First-principles data

| compound | symmetry | method | result |
|---|---|---|---|
| K2CaPbCl6 | Fm-3m | MACE-MPA-0 (machine-learned potential) | volume of the unit cell 1373 Å³; number of formula units Z 4; volume per atom 34.33 Å³ |
| tetragonal Pd6ScSb | P4/mmm | r²SCAN | conventional cell volume (8 atoms) 127.7 Å³ |
| tetragonal Cu2S | - | r²SCAN | unit cell volume 174.7 Å³; number of atoms in the cell 12 |
| monoclinic AlGaIn2SbAs2P | Cm | rMS-RPBEl | conventional cell volume (16 atoms) 432.0 Å³; volume per atom 27.00 Å³ |
| orthorhombic CuAg2IBr2 | Cmc21 | r2SCAN+rVV10 | volume of the conventional unit cell (24 atoms) 681.4 Å³ |
| orthorhombic TiHfGe2 | Cmmm | GGA-PBEsol | volume of the unit cell 135.2 Å³; number of formula units Z 2 |
| hexagonal Co6AlP4 | P-6m2 | PET-OMat-S (machine-learned potential) | cell volume 123.4 Å³; number of atoms in the cell 11 |
| triclinic Al2Si2O9H4 | P1 | r2SCAN+rVV10 | unit cell volume (Z = 1) 162.0 Å³ |